{"formula": "In4NAs3", "sg": "Pmm2", "xc": "PBEsol", "unit cell volume [Å³]": 194.9, "number of atoms in the cell": 8, "volume per atom [Å³]": 24.36}